Calculated properties

Ti3Sb (space group Pm-3m), (111) surface, 4.7 Å film
functional: HSE06
remark: doubtful: it includes the strain energy of another functional's geometry
surface energy: 1.51 J/m²

monoclinic indium orthoniobate, (010)-oriented surface, 2 O termination above In
functional: r2SCAN
surface energy: 0.90 J/m²

Cs2 F6 K1 Mo1 (space group Fm-3m, #225), (110)-oriented surface, 2 F termination above Cs2KMoF2
functional: r²SCAN+U
surface energy: 0.38 J/m²

Co1 Ga1 Sr1 Zn2 (space group P4/mmm, #123), (001)-oriented surface, half a layer of SrGa termination above CoZn2
functional: r2SCAN
surface energy: 1.21 J/m²

Na1 Rb1 S1 (space group P4/nmm, #129), (101)-oriented surface, Rb termination above Na
functional: r²SCAN+rVV10
surface energy: 0.41 J/m²

Ba1 Cs2 Ir1 (space group Cmcm, #63), (001)-oriented surface
functional: r²SCAN+rVV10
surface energy: 0.18 J/m²

Ag1 Sr1 Te3 Y1 (space group Cmcm, #63), (011)-oriented surface, Ag termination above Te
functional: r²SCAN+rVV10
surface energy: 0.52 J/m²

Ti2CoAl3 (space group R-3m), (11-23) surface
functional: r2SCAN
surface energy: 1.90 J/m²